Computed values

Calculations on CuPt4Ni3 [I4/mmm] with r2SCAN+rVV10 yield a density of states within about 0.2 eV of the Fermi level of 0.826 states/eV per atom, a spin polarisation near the Fermi level of -55.84 % and a largest spin moment on one atom of 1.004 μB.
With r2SCAN with HSE06 band edges, we obtain for the CoSi2/Ge(110) interface an electron barrier of 0.591 eV and a hole barrier of 0.0621 eV.
Calculations on Zn2Cd2SSe2Te [Amm2] with DFT-PBEsol yield a longitudinal speed of sound in a polycrystal of 3.903 km/s, a transverse speed of sound in a polycrystal of 1.930 km/s and an elastic Debye temperature of 218.5 K.
Calculations on Ba2Zn4AlGaIn2 [Amm2, no. 38] with DFT (r2SCAN) yield an energy of formation of -0.3 eV per atom.
With r2SCAN+rVV10, we obtain for a (101) slab of La4GeSe3 [I4/mmm, no. 139] (top layer half a layer of LaSe, then LaSe and LaGe) an outer atoms move out from slab middle (Se) of 0.07 Å and an outer atoms move out from slab middle (La) of -0.21 Å.
With r2SCAN+rVV10 with HSE06 band edges, we obtain for In(101)/ZrO2-terminated cubic perovskite-type BaZrO3(001) an electron barrier of 1.31 eV.
Calculations on amorphous Ge22Si14Se52Te12 with r2SCAN+rVV10 (remark: a learned potential made the glass; this method failed its lab check; its conductivities tend to be low) yield a Allen-Feldman thermal conductivity at 300 K of 0.142 W/(m K) and a thermal diffusivity at 300 K of 0.114 mm²/s.
With hybrid DFT (HSE06), we obtain for NbV4W [F-43m] a lowest optical phonon at the zone centre (negative if imaginary) of 171.6 cm⁻¹.
With the learned potential PET-MAD, at its own relaxed structure and not DFT's, we obtain for Bi2Zn2Te5 [Pm, no. 6] a volume in a learned potential, at its own relaxed structure of 32.89 Å³ per atom, a formation energy in a learned potential, at its own relaxed structures of -0.385 eV per atom and an energy above rivals in a learned potential, at its own relaxed structures of 40 meV per atom.
Calculations on SrSc2(SeO3)4 [P-1, no. 2] with DFT (r2SCAN) yield a shear modulus of 22.6 GPa, a Young's modulus of 58.3 GPa, a Poisson ratio of 0.29, a density of 3.95 g/cm³, a hydrostatic bulk modulus of 41.9 GPa and a universal anisotropy index of 2.1.
Calculations on P42/mnm MoO2(100) on Fm-3m PbS(111) with r2SCAN+rVV10 yield a shortest distance across of 2.71 Å and an interface dipole of 1.62 eV.
Calculations on electrons in the conduction band of AgAlGe2O6 [C2/c, no. 15] with r2SCAN + spin-orbit coupling yield a highest power factor over relaxation time (300 K) of 2.7 ×10¹⁰ W/(m K² s), a highest power factor over relaxation time (600 K) of 7.4 ×10¹⁰ W/(m K² s) and a highest power factor over relaxation time (900 K) of 13 ×10¹⁰ W/(m K² s).
Calculations on ScRh3Zn2 [P-3m1, no. 164] with DFT (r2SCAN) yield a nearest neighbours (Rh–Zn) of 2.57 Å and a nearest neighbours (Sc–Rh) of 2.62 Å.
Calculations on CrSnF7 [C222_1, no. 20] with r2SCAN+U+rVV10 yield a calculated band gap of 3.5 eV.
With DFT (r2SCAN), we obtain for Mg4PdBi [C2/c, no. 15] a reflectance (450 nm) of 63 %, a reflectance (550 nm) of 62 %, a reflectance (633 nm) of 64 % and a reflectance (650 nm) of 64 %.
With DFT (r2SCAN), we obtain for TiNiPt2 [P4/mmm, no. 123] a states at Fermi level with spin-orbit coupling of 0.14 per eV per atom and a cohesive energy with spin-orbit coupling of 5.69 eV/atom.
Calculations on CoPtCuAl5 [P4mm] with MACE-MPA-0 (machine-learned potential) yield a bulk modulus of 128 GPa.
With hybrid DFT (HSE06), we obtain for Na3Ca2SbS6 [C2/m, no. 12] a calculated least direct gap of 1.94 eV, a calculated band gap with spin-orbit coupling of 1.90 eV and a calculated least direct gap with spin-orbit coupling of 1.90 eV.
Calculations on Zn2Sn2BiAsSb2 [P1, no. 1] ([001] axis strained uniaxially by +1.2%) with SevenNet-l3i5 (machine-learned potential) yield an energy relative to the unstrained cell of 0.490 meV/atom and a uniaxial stress, positive in tension of 0.416 GPa.
With DFT-PBEsol, we obtain for In2TaNbN4 [P-6m2] a density of states within about 0.4 eV of the Fermi level of 0.109 states/eV per atom.
With r2SCAN + spin-orbit coupling, we obtain for electrons in the conduction band of Sr4As2O [I4/mmm, no. 139] a Seebeck coefficient at 600 K (doping 1e+18 per cm³) of -450 μV/K, a Seebeck coefficient at 600 K (doping 1e+19 per cm³) of -257 μV/K and a Seebeck coefficient at 600 K (doping 1e+20 per cm³) of -99 μV/K.
With r2SCAN+U, we obtain for MgNi2O4 [I4_1/amd, no. 141] (T = 600 K) a lattice thermal conductivity within one 100 nm grain (a) of 8.3 W/(m K), a lattice thermal conductivity within one 100 nm grain (b) of 8.3 W/(m K) and a lattice thermal conductivity within one 100 nm grain (c) of 5.1 W/(m K).
With hybrid DFT (HSE06), we obtain for SrAg3F6 [Cmmm] a calculated least direct gap of 1.43 eV.
With DFT (r2SCAN), we obtain for Sr6Sn2N [Fm-3m, no. 225] a shear modulus of 27.2 GPa, a Young's modulus of 63.2 GPa, a Poisson ratio of 0.16, a density of 4.37 g/cm³, a hydrostatic bulk modulus of 31.2 GPa and a universal anisotropy index of 0.01.